We ran sX-LDA on In2Ga3AlSb6 (#156) (remark: doubtful: the gap is so narrow that the bands may be crossed or inverted) and found that its theoretical band gap is 0.1 eV.